Calculated properties

ZrW2O8 (space group P-3m1) was studied in HSE06+D3, where its volume of the unit cell equals 185.2 Å³ and its number of formula units Z equals 1.
Within DFT (r2SCAN), B2 NiGa (space group Pm-3m) is found to have a volume of the unit cell (2 atoms) of 23.84 Å³ and a volume per atom of 11.92 Å³.